{"formula": "ScAlO3", "sg": "Pmc21, #26", "case": "same cell size and shape as YAlO3", "xc": "G0W0+BSE", "ground-state direct-exciton binding energy [eV]": 0.762, "589 nm refractive index with excitonic contributions included": 2.029}
{"formula": "Sr2PtAuGa12", "sg": "I4/mmm, #139", "xc": "r2SCAN", "a [Å]": 6.260, "unit-cell edge length c [Å]": 16.12, "density [g/cm^3]": 7.382, "average nearest-neighbour interatomic distance [Å]": 2.649, "minimum first-shell distance around Au [Å]": 2.659, "maximum first-shell bond length around gold [Å]": 2.659}
{"formula": "C14H11N2O11Tb", "sg": "P-1, #2", "xc": "r2SCAN+rVV10", "remark": "4f levels left out", "calculated E_g^dir [eV]": 3.03}
{"formula": "LiSi2BO6", "sg": "P21, #4", "xc": "r2SCAN", "energy separation between the two highest valence bands [eV]": 0.00}
{"formula": "CsBe2TiF8", "sg": "P-1", "xc": "r2SCAN+U", "n(Cs 5p) per atom summed over filled states": 5.9, "barycentre of the filled part of the Cs 5p band referenced to the valence band edge E_v [eV]": -7.12, "n(Ti 3d) per atom summed over filled states": 1.9, "barycentre of the filled part of the Ti 3d band referenced to the valence band edge E_v [eV]": -3.52, "n(F 2p) per atom summed over filled states": 5.6, "barycentre of the filled part of the F 2p band referenced to the valence band edge E_v [eV]": -5.43}
{"formula": "Ag9Al5Cd", "sg": "R3, #146", "xc": "PBEsol", "D(E) averaged from about 0.4 eV below to about 0.4 eV above E_F [states/eV per atom]": 0.307}
{"formula": "SrYCu10", "sg": "Pmmm", "xc": "r2SCAN", "volume [Å3/atom]": 15.1}
{"formula": "ordered Mg0.5Hg0.5Se", "sg": "P21/m, #11", "xc": "r2SCAN+rVV10", "effective electron mass at 18° to the [10−1] direction [mₑ]": 0.073, "effective electron mass at 13° to the [101] direction [mₑ]": 0.11, "electron effective mass along b [mₑ]": 0.35}
{"formula": "BiGa2S4", "sg": "P4/nnc", "xc": "r2SCAN shifted to the HSE06 gap + SOC", "long-wavelength refractive index": 2.63, "high-frequency relative permittivity": 6.90, "index of refraction at 589 nm": 2.95, "Δn(λ → ∞)": 0.033, "birefringence Δn at 589 nm": 0.002, "photon energy hν at the 1 per micron onset of direct absorption [eV]": 2.57}
{"formula": "IrSbS4", "sg": "C2/m, #12", "xc": "r2SCAN + SOC", "remark": "The undoped crystal's own electrons and holes change the coefficient by 10 μV/K or more up to 10¹⁸ per cm³ at 900 K, and the second set's often at heavier doping and lower temperature too. Those values hang on the gap, and on giving electrons and holes the same relaxation time. r2SCAN usually makes a gap too narrow. HSE06 gives these bands a gap of 1.78 eV", "relaxation-time-normalized electrical conductivity of the undoped crystal along its most conductive axis at 600 K [×10¹⁸ per Ω m s]": 0.00021, "relaxation-time-normalized electrical conductivity of the undoped crystal along its most conductive axis at 900 K [×10¹⁸ per Ω m s]": 0.020, "undoped electrical conductivity over relaxation time along the second principal axis at 600 K [×10¹⁸ per Ω m s]": 0.00011, "undoped electrical conductivity over relaxation time along the second principal axis at 900 K [×10¹⁸ per Ω m s]": 0.0095, "smallest principal value of intrinsic σ/τ at 600 K [×10¹⁸ per Ω m s]": 4.8e-05, "smallest principal value of intrinsic σ/τ at 900 K [×10¹⁸ per Ω m s]": 0.0043}
{"formula": "C5H9N5S", "sg": "P21/c, #14", "xc": "r2SCAN+rVV10", "principal component of the electric field gradient at the sulfur site [×10²¹ V/m²]": -21.4, "S-site field-gradient asymmetry parameter": 0.86, "unsigned quadrupole coupling constant (QCC) of S [MHz]": 35.9, "highest S NQR frequency [MHz]": 20.0}
{"formula": "Ag2O(100) [Pn-3m]/SrHBr(001) [P4/nmm]", "xc": "r2SCAN+rVV10", "minimum atom–atom distance between film and substrate [Å]": 2.41}
{"formula": "Ti2VC", "sg": "P63/mmc, #194", "xc": "PBEsol+DMFT", "largest lasting magnetic moment of any d shell in the paramagnetic regime [μ_B]": 0.921, "largest unscreened (instantaneous) d-shell local moment [μ_B]": 2.248, "mass enhancement m*/m": 1.529}
{"formula": "NaY(SO4)2", "sg": "P21/m, #11", "case": "at 300 kelvin", "xc": "r2SCAN", "lattice thermal conductivity [W m-1 K-1]": 1.9, "κ_L (isotopically pure) [W m-1 K-1]": 1.9, "lattice thermal diffusivity [mm²/s]": 0.88, "volumetric specific heat at constant volume [MJ/(m³ K)]": 2.16}
{"formula": "Cu3Al(021) [Pmmn]/WS2(0001) [P63/mmc]", "xc": "r2SCAN+rVV10", "remark": "this method failed a lab check: work of separation", "work of interfacial separation [J/m2]": 0.51}
{"formula": "tetragonal SrZrO3", "sg": "I4/mcm, #140", "xc": "GW (G₀W₀@r2SCAN)", "calculated E_g^dir [eV]": 5.91, "renormalisation factor Z at the valence-band maximum": 0.76, "quasiparticle residue at the bottom of the conduction band": 0.82, "calculated band gap with SOC [eV]": 5.80, "calculated direct band gap with SOC [eV]": 5.88}